First-principles data

Pd6Zn [R-3m] / r2SCAN / energy above hull 70 meV/atom / cohesive energy 3.87 eV/atom / states at Fermi level 1.18 per eV per atom / unenhanced Sommerfeld coefficient 19.46 mJ/(mol K²) / density 11.27 g/cm³
ordered Ga0.5Al0.5Sb0.5As0.5 [R3m] / r²SCAN+rVV10, harmonic, at constant volume / harmonic heat capacity at 298 K by r2SCAN 45.8 J/(mol K)
ordered InP0.6As0.4 [Imm2] / PBEsol / lowest optical phonon at the zone centre (negative if imaginary) 45.48 cm⁻¹ / mean linear thermal expansion coefficient at 300 K 4.174 10⁻⁶/K / mean Grüneisen parameter at 300 K 0.536 / heat capacity at constant pressure at 300 K 46.30 J/(mol K) / entropy at 298.15 K 70.76 J/(mol K)
chromium nickel arsenide CrNiAs2 [Pnnm] / r2SCAN / energy above hull 57 meV/atom / cohesive energy 3.77 eV/atom / states at Fermi level 0.47 per eV per atom / unenhanced Sommerfeld coefficient 4.40 mJ/(mol K²) / density 6.98 g/cm³
Ag2FO4S [C2] / r²SCAN+rVV10 / energy above hull 32 meV/atom / cohesive energy 3.77 eV/atom / states at Fermi level 0.63 per eV per atom / unenhanced Sommerfeld coefficient 11.84 mJ/(mol K²) / density 5.50 g/cm³
ThMgSbN [P4/nmm] / r²SCAN, harmonic / ratio of the lowest phonon gap's upper edge to its lower (1 if there is no gap) by r2SCAN 1 / zero-point energy by r2SCAN 41.0 meV per atom / vibrational entropy at 298 K by r2SCAN 123.6 J/(mol K)
iron aluminum silicide Fe3Al2Si [P63/mmc] / r2SCAN / energy above hull 0.0 meV/atom / cohesive energy 4.58 eV/atom / states at Fermi level 0.37 per eV per atom / unenhanced Sommerfeld coefficient 5.16 mJ/(mol K²) / density 5.53 g/cm³
yttrium scandium oxide YScO3 [R3c] / r2SCAN / lowest optical phonon at the zone centre (negative if imaginary) 168.7 cm⁻¹ / mean linear thermal expansion coefficient at 300 K 5.781 10⁻⁶/K / thermal expansion coefficient across the c axis at 300 K 5.808 10⁻⁶/K / thermal expansion coefficient along the c axis at 300 K 5.729 10⁻⁶/K / mean Grüneisen parameter at 300 K 1.037 / heat capacity at constant pressure at 300 K 98.75 J/(mol K)
Ca-Zn-Ga compound CaZn3Ga2 [Immm] / r2SCAN / energy above hull 101 meV/atom / cohesive energy 2.29 eV/atom / states at Fermi level 0.24 per eV per atom / unenhanced Sommerfeld coefficient 3.42 mJ/(mol K²) / density 5.69 g/cm³
Co5Ge [Cmmm] / r²SCAN+DMFT at 600 K with a fixed double counting / magnetic ions' share of the states at the poorer edge of the gap by DMFT, taken as 0 if there is no gap or a wide band sets it 0.00 % / electronic heat capacity coefficient by DMFT 53.4 mJ/(mol K²)
calcium zinc sulfide CaZnS2 [Pmn21] / r²SCAN+rVV10, harmonic / top of the phonon spectrum by r2SCAN 385 cm⁻¹ / vibrational entropy at 298 K by r2SCAN 120.4 J/(mol K) / most imaginary phonon (negative, or 0 if there is none) by r2SCAN 0 cm⁻¹ / root-mean-square displacement of Zn along one axis at 0 K by r2SCAN with dispersion forces 0.0496 Å / mean frequency of Zn's vibrations by r2SCAN 138 cm⁻¹ / mean force constant of Zn by r2SCAN 96 N/m
Rh3Sn [Fmmm] / PBEsol+DMFT / electronic heat capacity coefficient γ 19.172 mJ/(mol K²)
Nb-Ni-Al compound NbNi2Al [P4/mmm] / PBEsol+DMFT / electronic heat capacity coefficient γ 7.860 mJ/(mol K²); vs experimental value: NbNi2Al (Heusler, Fm-3m): Sommerfeld coefficient = 10.948 mJ/(mol K²)
AsC2PbV4 [P-6m2] / PBEsol+DMFT / electronic heat capacity coefficient γ 19.216 mJ/(mol K²)
Mo2NbSe6Te2V [Imm2] / PBEsol+DMFT / electronic heat capacity coefficient γ 30.07 mJ/(mol K²)
zirconium vanadium sulfide Zr2VS4 [C2/m] / r2SCAN / energy above hull 27 meV/atom / cohesive energy 5.66 eV/atom / states at Fermi level 0.35 per eV per atom / unenhanced Sommerfeld coefficient 5.81 mJ/(mol K²) / density 4.50 g/cm³